Computed values

Formula  Space group  Method  Remark  Result
LiAgRuBr₆  P3̄1c, trigonal  r2SCAN+rVV10  -  E above hull 8 meV per atom; atomization energy per atom 2.93 eV per atom; total density of states (TDOS) at EF 0.35 per eV per atom; unrenormalized Sommerfeld coefficient γ0 7.38 mJ/(mol K²); mass per unit volume 5.15 g/cc
SmRh₄B₄  P4₂/nmc, tetragonal  DFT-r2SCAN  -  E above hull 33 meV per atom; total density of states (TDOS) at EF 0.50 per eV per atom; unrenormalized Sommerfeld coefficient γ0 10.53 mJ/(mol K²); mass per unit volume 9.49 g/cc
HfPdSi  P6̄2m, hexagonal  PET-OMAD-S (machine-learned potential)  -  lowest zone-centre optic mode frequency (negative when imaginary) 99.17 1/cm; isotropically averaged linear thermal expansion coefficient (TEC) at room temperature 9.366 10⁻⁶/K; Grüneisen coefficient at a temperature of 300 K 1.908; heat capacity at constant pressure (300 K) 69.99 J/(mol K); entropy at 298.15 K 96.30 J/(mol K)
Ba2Eu3Cu2Mn2O12  I4/mmm  r2SCAN+U  -  E above hull 3 meV per atom; total density of states (TDOS) at EF 0.49 per eV per atom; unrenormalized Sommerfeld coefficient γ0 24.1 mJ/(mol K²); mass per unit volume 7.27 g/cc
A15 Mo₃Sn  Pm3̄n, cubic  DFT-PBEsol  -  lowest zone-centre optic mode frequency (negative when imaginary) 104.8 1/cm; isotropically averaged linear thermal expansion coefficient (TEC) at room temperature 6.465 10⁻⁶/K; Grüneisen coefficient at a temperature of 300 K 1.883; heat capacity at constant pressure (300 K) 95.88 J/(mol K); entropy at 298.15 K 121.88 J/(mol K)
Pb₃SnTe₄  P4/mmm, tetragonal  DFT-PBEsol  -  entropy at 298.15 K 427.04 J/(mol K)
PtV₂Se₆  C2/m, monoclinic  r2SCAN+rVV10  -  E above hull 89 meV per atom; atomization energy per atom 4.21 eV per atom; total density of states (TDOS) at EF 0.21 per eV per atom; unrenormalized Sommerfeld coefficient γ0 4.32 mJ/(mol K²); mass per unit volume 7.01 g/cc; heat of formation with spin-orbit effects included -0.623 eV per atom
amorphous Al55Ba35B10 oxide  -  r2SCAN+rVV10  a learned potential made the glass  vibrational entropy at 300 K 2.38 k_B per atom; ZPE 79.7 meV per atom